[GFN1-xTB (tight binding)] TiMoS4 (P-6m2, No. 187) (remark: doubtful: it relaxed to a cell whose proportions differ from the given one's by over 8%): unit cell volume = 105.6 Å³, number of formula units Z = 1, volume per atom = 17.61 Å³
[r2SCAN+U] Na3V(CO3)(PO4) (P21/m): unit-cell volume (Z = 2) = 306.8 Å³, volume per atom = 11.80 Å³